Formula; Symmetry; Theory; Result
GaIn4N2Sb3; R3m, rhombohedral; MS0; unit cell volume (hexagonal axes, 30 atoms) 752.9 Å³
CaBiAsO6; P312; PBEsol; unit-cell volume (Z = 1) 118.4 Å³
cubic La2O3; Ia-3; PBE; unit cell volume (80 atoms) 1482 Å³
Al3Ge3Ni4Ta2; I4/mmm, tetragonal; SCAN+rVV10; "unit cell volume 313.9 Å³; number of atoms in the cell 24"